Calculated properties

We ran r2SCAN on Mg3TiCo2 [Fd-3m, No. 227] and found that its nearest neighbours (Ti–Co) is 2.49 Å and its nearest neighbours (Mg–Co) is 2.78 Å.

We ran r2SCAN on TiRhPt4 [C2/m, No. 12] and found that its nearest neighbours (Pt–Pt) is 2.73 Å, its nearest neighbours (Rh–Pt) is 2.74 Å and its nearest neighbours (Ti–Pt) is 2.74 Å.